Crystal  Space group  Case  Theory  a-axis length [angstrom]  c-axis length [angstrom]  Mean dopant-site bond length (CN = 20) [angstrom]  Volumetric strain based on volume per atom [%]
RbFe2As2  I4/mmm  K substituting for Rb, 1 in 5  DFT (PBEsol)  3.693  14.40  3.725  -0.815